Calculated properties

compound, symmetry, method, minimum V–Mn interatomic distance [Å], minimum Hf–Mn interatomic distance [Å]
Mn5V4Hf, "P4/mmm, #123", r2SCAN, 2.55, 2.90